Ba₃ZnGa (Amm2, No. 38), spin-orbit: if heavy by anisotropic Eliashberg theory in r2SCAN → superconducting transition temperature from anisotropic Eliashberg theory in r2SCAN, including any correction for spin-orbit coupling 0.3 K